Simulation summary

crystal; symmetry; theory; result
Cr₃Zn₂O₈; #186; r2SCAN+U; "in-plane electron effective mass m*ab 3.4 m₀; electron effective mass along the c axis 17 m₀"
C₇H₁₃InO₂; #2; r2SCAN+rVV10; "electron effective mass m* along a direction tilted 13° from the reciprocal axis b* 1.5 m₀; electron effective mass me* at 16° to [101] 6.2 m₀; electron effective mass me* at 4° to [10−1] 16 m₀"
TaIBr₃; #71; r2SCAN+rVV10; "electron effective mass along the c axis 1.9 m₀; a-axis electron effective mass 1.9 m₀; electron mass parallel to the b-axis 3.0 m₀"
SrAgInF6; P42nm; r2SCAN; "in-plane electron effective mass m*ab 0.56 m₀; electron effective mass along the c axis 0.53 m₀"
GaPrO₃; #62; r2SCAN; "a-axis electron effective mass 0.39 m₀; electron mass parallel to the b-axis 0.49 m₀; electron effective mass along the c axis 0.56 m₀"
C₇H₁₇NO₂Si; #4; r2SCAN+rVV10; "electron mass parallel to the b-axis 2.9 m₀; me* at 4° from a 4.2 m₀; effective electron mass at 4° to the ab-plane normal 12 m₀"
AgYTeSe; #35; r2SCAN+rVV10; "electron effective mass along the c axis 0.25 m₀; electron mass parallel to the b-axis 0.55 m₀; a-axis electron effective mass 2.6 m₀"
KH₇C₃O₃; #12; r2SCAN+rVV10; "electron mass parallel to the b-axis 0.63 m₀; a-axis electron effective mass 0.73 m₀; out-of-plane (⊥ ab) electron effective mass m* 5.9 m₀"
C19H17NO2; P-1; r2SCAN+rVV10; "effective electron mass along a direction 18° from [010] 3.5 m₀; electron effective mass me* at 10° to [11−1] 7.0 m₀; electron effective mass me* at 23° to [101] 13 m₀"
CoGeO₃; #148; r2SCAN+U; "in-plane electron effective mass m*ab 0.38 m₀; electron effective mass along the c axis 0.44 m₀"
CrCu₂Se₄; #121; r2SCAN+rVV10; "in-plane electron effective mass m*ab 1.7 m₀; electron effective mass along the c axis 1.8 m₀"
CrPbO₄; #62; r2SCAN; "electron mass parallel to the b-axis 0.69 m₀; electron effective mass along the c axis 1.9 m₀; a-axis electron effective mass 2.0 m₀"
NbTaSnO₆; #8; r2SCAN; "electron mass parallel to the b-axis 0.62 m₀; me* (12° from a*) 1.4 m₀; electron effective mass at 12° from the c axis 6.8 m₀"
PbAgICl₂; #11; r2SCAN+rVV10; "electron mass parallel to the b-axis 0.42 m₀; electron effective mass me* at 9° to [10−1] 0.57 m₀; effective mass of electrons in the [101] direction 1.4 m₀"
InBa₂O₃Br; #129; r2SCAN; "in-plane electron effective mass m*ab 0.31 m₀; electron effective mass along the c axis 0.65 m₀"
Li3B7O12; P-1; r2SCAN; "effective electron mass at 6° to the ab-plane normal 0.60 m₀; me* (40° from a*) 0.82 m₀; effective electron mass along a direction 35° from [010] 0.89 m₀"
NaSi₂O₄(OH)·H₂O; #43; r2SCAN; "a-axis electron effective mass 0.51 m₀; electron effective mass along the c axis 0.51 m₀; electron mass parallel to the b-axis 0.51 m₀"
ScBiO₃; #14; r2SCAN; "me* at 5° from a 0.53 m₀; electron mass parallel to the b-axis 0.60 m₀; effective electron mass at 5° to the ab-plane normal 0.90 m₀"
In2AlAsSe3; Cm; r2SCAN+rVV10; "electron mass parallel to the b-axis 0.13 m₀; effective electron mass at 4° to the ab-plane normal 0.14 m₀; me* at 4° from a 0.22 m₀"
PdLi₂Rb₂O₄; #12; r2SCAN; "electron mass parallel to the b-axis 2.5 m₀; electron effective mass along the c axis 2.7 m₀"
ZnK₂Rb₂As₂; #166; r2SCAN+rVV10; "in-plane electron effective mass m*ab 0.28 m₀; electron effective mass along the c axis 0.24 m₀"
MoKCsSe₄; #11; r2SCAN+rVV10; "electron mass parallel to the b-axis 1.0 m₀; effective electron mass at 11° to the ab-plane normal 4.2 m₀; me* at 11° from a 5.0 m₀"
Zr₂ON₂; #1; r2SCAN; "electron effective mass me* at 7° to [110] 0.63 m₀; electron effective mass me* at 10° to [101] 0.72 m₀; electron effective mass me* at 11° to [011] 0.84 m₀"
LaFeO4; I41/amd; r2SCAN+U; "in-plane electron effective mass m*ab 2.0 m₀; electron effective mass along the c axis 3.2 m₀"